{"formula": "pyrochlore Lu2Ti2O7", "sg": "Fd-3m", "case": "wavelength: 193", "xc": "HSE06 with independent particles", "α_HSE06(193 nm) [per μm]": 57.70, "ion-clamped IPA dielectric constant computed on HSE06 bands": 4.59, "Abbe number from the HSE06 band structure": 26.7}
{"formula": "monoclinic Ca3B2N4", "sg": "C2/m, no. 12", "xc": "r2SCAN", "electron effective mass at 7° from the c axis [m0]": 0.70, "b-axis electron effective mass [m0]": 1.2, "me* (7° from a*) [m0]": 1.8}
{"formula": "tetragonal Zn5TeSe4", "sg": "I-4m2, no. 119", "case": "Se_i", "xc": "HSE06", "(+/0) donor level above the valence band [eV]": 0.28, "(+/0) donor level below the conduction band [eV]": 1.79}
{"formula": "orthorhombic SrYO(BO3)", "sg": "Amm2, no. 38", "xc": "r2SCAN", "calculated electronic band gap [eV]": 4.43}